The 57Fe Mössbauer parameters of FeAg3Br6 [P21] was studied in r2SCAN+rVV10, where its isomer shift at Fe nuclei relative to bcc Fe equals 0.37 mm/s, its Fe Mössbauer ΔEQ equals -0.29 mm/s, its EFG tensor eigenvalue Vzz for Fe equals -1.70 ×10²¹ V/m², its η of the EFG at Fe equals 0.39 and its spin magnetic moment in the Fe atomic sphere equals 3.73 μB.